Computed values

monoclinic Al3GaS4Se2 (space group Cm) by DFT-HSE06 => average Ga-site bond length (4 nearest neighbors) 2.336 Å